crystal	space group	system	theory	remark	result
orthorhombic ScAuAl₂	#63	-	r²SCAN	-	unscreened plasma energy of free electrons 4.59 eV; least unscreened plasma energy over polarisations 2.89 eV; lowest plasmon 13.35 eV; sunlight absorbed by an opaque piece 42 %; daylight through a 10 nm film 23 %; width of hyperbolic range 0.00 eV
cubic SrZr₃O₄F₆	#225	-	r²SCAN	-	gap slope with pressure 10.4 meV/GPa; calculated gap slope with log volume -1.78 eV; calculated least direct gap slope with log volume -1.88 eV; hydrostatic bulk modulus 170 GPa
monoclinic Ti₃Nb₂C₄	#12	-	r²SCAN	metallic, and in good metals electrons carry most of the heat	bulk over shear modulus 1.50; longitudinal sound speed 8.40 km/s; transverse sound speed 4.98 km/s; mean sound speed 5.52 km/s; Debye temperature 725 K; minimum lattice thermal conductivity 2.0 W/(m K)
orthorhombic CaHgGe	#62	-	DFT-LDA	-	density of states within about 0.4 eV of the Fermi level 0.291 states/eV per atom; energy relative to the P63/mmc structure -25.20 meV/atom
(112̄1) hexagonal Zr₂TaB₆ surface	#191	-	r²SCAN	on (11−21), next to B and Ta	barrier to splitting adsorbed H2 in r2SCAN 0.24 eV; transition-state energy for splitting H2 in r2SCAN -0.16 eV
Cs2WBr4F2	I4/mmm	-	r2SCAN+U+rVV10	-	volume 32.1 Å³/atom
Sc3NbP4	P63/mmc	-	GGA-PBEsol	-	formation energy -1.41 eV/atom
tetragonal Sr₂MgIn	#123	-	r²SCAN	-	field gradient Vzz (Sr) -2.33 ×10²¹ V/m²; field gradient's asymmetry (Sr) 0.50; quadrupole coupling size (Sr) 17.2 MHz; highest NQR line (Sr) 2.81 MHz; field gradient Vzz (Mg) -0.73 ×10²¹ V/m²; field gradient's asymmetry (Mg) 0.00
triclinic AgVMoTeO₈	#2	-	r²SCAN	-	density 4.52 g/cm³; energy above competing phases 24 meV/atom; cohesive energy 4.89 eV/atom
rhombohedral Cd₂Zn₃S₂Se₃	#160	-1% biaxial strain in the (11-20) plane	HSE	-	lattice constant c 49.78 Å; density 5.040 g/cm³; mean distance to the nearest neighbour 2.442 Å; shortest distance from Cd to its first shell of neighbours 2.514 Å; longest distance from Cd to its first shell of neighbours 2.625 Å; strain normal to the (11-20) plane 0.875 %
orthorhombic Y₂CuSn	#38	-	r²SCAN	metallic, and in good metals electrons carry most of the heat	bulk over shear modulus 1.68; longitudinal sound speed 4.60 km/s; transverse sound speed 2.65 km/s; mean sound speed 2.94 km/s; Debye temperature 299 K; minimum lattice thermal conductivity 0.64 W/(m K)
LiYCu2P2	P-3m1	-	HSE06 + spin-orbit coupling	-	undoped conductivity over relaxation time (a, 300 K) 38 ×10¹⁸ per Ω m s; undoped conductivity over relaxation time (a, 600 K) 39 ×10¹⁸ per Ω m s; undoped conductivity over relaxation time (a, 900 K) 43 ×10¹⁸ per Ω m s; undoped conductivity over relaxation time (c, 300 K) 42 ×10¹⁸ per Ω m s; undoped conductivity over relaxation time (c, 600 K) 43 ×10¹⁸ per Ω m s; undoped conductivity over relaxation time (c, 900 K) 46 ×10¹⁸ per Ω m s